First-principles data

With r²SCAN, we obtain for Ba2N4RbRe (space group Pmn2_1) an energy above the hull (EAH) of 24 meV atom⁻¹, a cohesive energy of the solid of 4.80 eV/atom, a mass per unit volume of 6.10 g/cm3 and an energy of formation including the spin-orbit interaction of -0.849 eV/atom.